LaGa [Cmcm] by r2SCAN meta-GGA -> mean atomic volume 25.4 Å3/atom
monoclinic InTaO4 by r²SCAN+rVV10, corrected for spin-orbit coupling -> formation enthalpy -2.68 eV per atom
monoclinic KCuCl4 [#14] by r²SCAN+rVV10 shifted to the HSE06 gap -> n_∞ 2.18, optical dielectric constant 4.74, n(589 nm) 3.23, long-wavelength refractive-index anisotropy 0.239, Δn(589 nm) 0.879, absorption threshold for vertical transitions at α = 1 μm⁻¹ 2.01 eV
Sn2GeSi [Pmm2] by PET-OMat-S (machine-learned potential) -> shear modulus (VRH average) 28.43 GPa, isotropic Young's modulus in the Voigt–Reuss–Hill (VRH) scheme 71.25 GPa, isotropic Poisson ratio (VRH) 0.253, Vickers hardness predicted by an empirical model 4.293 GPa, polycrystalline P-wave velocity 4.203 km/s, transverse acoustic velocity v_T in polycrystalline form 2.417 km/s
La10Si8N3 [P-62m] by r2SCAN meta-GGA -> bulk modulus B 70 GPa
trigonal TiTaNbRu3 [#156] by SOGGA -> density of states within about 0.2 eV of the Fermi energy 1.192 states/eV per atom
tetragonal CuAu2Zn3 [#123] by GGA-PBEsol -> density of states within about 0.2 eV of the Fermi energy 0.238 states/eV per atom
film of P-3m1 MgI2(01-11) on P4/mmm K2PtCl4(111), lattice match 2 by r²SCAN+rVV10 -> W_sep 0.301 J/m2, minimum atom–atom distance between film and substrate 2.54 Å, interface dipole Δ 0.319 eV
orthorhombic Ca2Pt3Sn5 [#36] by r2SCAN meta-GGA -> formation enthalpy -0.77 eV per atom
orthorhombic MgMn2Rh2P4 [#63] by r²SCAN+rVV10 -> mean atomic volume 14.9 Å3/atom
CaSn4 [Imma] by r2SCAN meta-GGA -> imaginary part of the interband dielectric function at 3 eV 10, imaginary part of the interband dielectric function at 5 eV 4.3
trigonal Rb2GdYTe4 [#164] by r²SCAN+rVV10 -> absolute value of eQV_zz/h at the gadolinium nucleus 14.8 MHz, maximum gadolinium nuclear quadrupole resonance (NQR) frequency 7.40 MHz, zz component of the Y electric-field-gradient tensor in its principal axis system 0.30 ×10²¹ V/m², EFG asymmetry (Y) 0.00
tetragonal LaPd4Au2 [#139] by r2SCAN meta-GGA -> imaginary part of the interband dielectric function at 3 eV 15, imaginary part of the interband dielectric function at 5 eV 6.6
BaPdBi2 [Cmcm] by r²SCAN+rVV10 -> density of states at the Fermi energy including spin-orbit interaction 0.35 per eV per atom
orthorhombic Y2NiZnSi2 [#25], under 5 GPa pressure by PET-OMat-S (machine-learned potential) (remark: doubtful: it relaxed to a cell whose proportions differ from the given one's by over 8%; without LO-TO splitting) -> highest phonon wavenumber at q = 0 (without LO–TO splitting) 367 1/cm
tetragonal Ba2Pd4Ga3Ge [#115] by r2SCAN meta-GGA -> width of the hyperbolic region 0.00 eV, average imaginary part of the interband relative permittivity (800–2500 nm) 42